crystal & symmetry & case & functional & remark & formation energy [eV/atom] & expt. \\
\hline
NiPdSi & P-62m & - & DFT (r2SCAN) & - & -0.61 & - \\
Bi3O4Cl & C2/c & - & hybrid DFT (HSE06) & - & -1.18 & - \\
Ca$_{2}$CdH$_{6}$ & Fm-3m & - & DFT-PBEsol & - & -0.23 & - \\
trinickel phosphide & Cmcm & - & DFT (r2SCAN) & - & -0.43 & Ni3P (I-4): formation enthalpy = -50.2 kcal/mol (298 K) \\
Ba2ScO3F & P4/nmm & - & hybrid DFT (HSE06) & - & -3.38 & - \\
Ag$_{3}$Ca$_{4}$Ge & R-3m & - & mBEEF & doubtful: it includes the strain energy of another functional's geometry & -0.43 & - \\
TiNbSi & P-62m & - & DFT (r2SCAN) & - & -0.72 & - \\
rutile CrO2 & P42/mnm & - & optB88-vdW & - & -2.18 & formation enthalpy = -598 kJ/mol (298 K) \\
NiP$_{2}$PdZr$_{4}$ & Pm & - & SCAN & doubtful: it includes the strain energy of another functional's geometry & -1.12 & - \\
BS$_{5}$SrW & P-1 & - & DFT (r2SCAN) & - & -1.08 & - \\
Ruddlesden–Popper KLaO$_{4}$Ti & - & - & DFT (r2SCAN) & - & -3.27 & - \\
Au$_{3}$Zr$_{2}$ & P4/nmm & - & DFT (r2SCAN) & - & -0.63 & - \\
Nb$_{4}$S$_{8}$V & P6$_{3}$/mmc & - & DFT (r2SCAN) & - & -1.37 & - \\
CoIrNi$_{2}$Si$_{6}$V$_{2}$ & Pc & (2,2) superlattice & rMS-RPBEl & doubtful: it includes the strain energy of another functional's geometry & -0.41 & - \\
Ge$_{6}$Ir$_{7}$Y$_{4}$ & Im-3m & - & DFT (r2SCAN) & - & -0.94 & - \\
Mn$_{3}$NiO$_{16}$P$_{4}$ & Pm & - & r2SCAN+U & - & -2.20 & - \\
Rh$_{2}$TiY & P4/mmm & - & DFT (r2SCAN) & - & -0.80 & - \\
InPd$_{4}$Sn & Pmc2$_{1}$ & - & DFT (r2SCAN) & - & -0.56 & - \\
N$_{6}$Nb$_{3}$Ta$_{2}$Ti & P3m1 & - & DFT-PBEsol & - & -1.38 & - \\
S$_{2}$Sb$_{3}$ & R-3m & - & DFT (LDA) & - & -0.16 & - \\
BaFeN$_{2}$ & Cmce & - & DFT (r2SCAN) & - & -0.58 & - \\
NiO$_{6}$Y$_{2}$Zn & R-3 & - & r2SCAN+rVV10 & - & -2.60 & - \\
Cu$_{14}$GeSi & Amm2 & - & DFT (r2SCAN) & - & 0.03 & - \\
Fe$_{2}$Si$_{2}$Y & I4/mmm & - & DFT-PBEsol & - & -0.75 & - \\
Au$_{2}$PdSr$_{5}$ & I4/mcm & - & DFT (r2SCAN) & - & -0.57 & - \\
Cr$_{2}$Si & I4/mmm & - & DFT (r2SCAN) & - & -0.07 & - \\
Al$_{3}$Ni$_{2}$Ru$_{3}$Ti$_{2}$ & P4mm & - & DFT (r2SCAN) & - & -0.75 & - \\
Bi$_{8}$Te$_{3}$ & R-3m & - & optB86b-vdW & - & -0.10 & - \\
Cd$_{2}$Y & Fd-3m & - & DFT-PBEsol & - & -0.32 & - \\
AsS$_{2}$SeTl$_{3}$ & Cm & - & DFT (r2SCAN) & doubtful: it includes the strain energy of another functional's geometry & -0.39 & - \\
Cu$_{6}$In$_{3}$Lu$_{2}$O$_{12}$Sc & P-31m & - & r2SCAN+U & - & -2.04 & - \\
C4H14F5N2Sc & Ibam & - & r2SCAN+rVV10 & - & -1.14 & - \\